- fcc tungsten: PBE unit cell volume (4 atoms) 65.62 Å³, volume per atom 16.41 Å³
- β-WB (space group Cmcm): r2SCAN-L unit cell volume (Z = 4) 83.56 Å³, volume per atom 10.45 Å³